Task: give the experimental result for U0.95Th0.05Al2 (Fd-3m, C15 Laves, from fit with spin-fluctuation term).
Answer: Sommerfeld coefficient 156.9 mJ/(mol K²)

Q: What Sommerfeld coefficient has been measured for ZrNi2Ga (Heusler)?
A: 17.32 mJ/(mol K²).